Calculated properties

HSE06+BSE predicts that BaGeAs₂O₈ in C2/m (-0.5% (001) biaxial strain) has an E_b (lowest direct exciton) of 0.726 eV, an excitation energy of the lowest-lying bright excitonic state of 4.529 eV and a 589 nm refractive index with excitonic contributions included of 1.845.

WC gives TaNiSi in F4̄3m (under an applied pressure of 10 GPa) an atomic volume of 14 Å³ per atom.

HSE06 predicts that Y substituting for Zr in ZrRu3C in Pm-3m (1 in 8) has an energy of substitution of 0.4 eV.

r2SCAN predicts that Na₃Tl(PO₄)₂ in C2/m has an electric field gradient V_zz at Tl of -10.1 ×10²¹ V/m², a η of the EFG at Tl of 0.58, an electric field gradient V_zz at P of -2.14 ×10²¹ V/m² and a η of the EFG at P of 0.32.

PET-OMat-S (machine-learned potential) gives Hg₄Se₃Te in R3m (remark: without LO-TO splitting) a maximum zone-center phonon frequency (no LO-TO splitting) of 159 cm^-1.

LDA gives Ga4AlN5 in I-4 an atomic volume of 11 Å³ per atom.

r2SCAN+SOC gives electrons in BaCaMgBi2 in Cmc21 (remark: The undoped crystal's own electrons and holes change the coefficient by 10 μV/K or more up to 10¹⁸ per cm³ at 300 K, up to 10¹⁹ at 600 K and up to 10²⁰ at 900 K, and the second set's often at heavier doping and lower temperature too. Those values hang on the gap, and on giving electrons and holes the same relaxation time. r2SCAN usually makes a gap too narrow. HSE06 gives these bands a gap of 0.11 eV) a Seebeck coefficient S at T = 600 K and doping concentration 1e+19 cm⁻³ of -135 uV/K, a Seebeck coefficient S at T = 600 K and doping concentration 1e+20 cm⁻³ of -112 uV/K and a Seebeck coefficient S at T = 600 K and doping concentration 1e+21 cm⁻³ of -51 uV/K.

r2SCAN+U predicts that K₂NaNpO₄ in P2/m has an atomic volume of 16 Å³ per atom.

r2SCAN+rVV10 gives Ag₂CdGeTe₂Se₂ in C2 a modulus of elasticity in shear of 13.3 GPa, a Young's modulus of 36.1 GPa, a Poisson's coefficient ν of 0.36, a density ρ of 5.92 g/cm^3, an incompressibility K of 42.7 GPa and a universal elastic anisotropy index of 0.97.

r2SCAN predicts that NbO₂F in Cc (temp. 300 K) has a κ_L,a of 3.0 W/mK, a phonon thermal conductivity along b of 3.1 W/mK and a κ_lat (c axis) of 3.8 W/mK.

r2SCAN predicts that a (1 0 0)-oriented surface of Mo₂FeB₂ in P4/mbm (terminated by Fe over B and, on the other side, terminated by B over Mo) has an average surface energy of 3.30 J m-2 and a mean direction-averaged surface stress (tensile positive) of 2.6 N/m.

B3LYP predicts that BeB₂O₄ in R3̄ has an atomic volume of 7 Å³ per atom.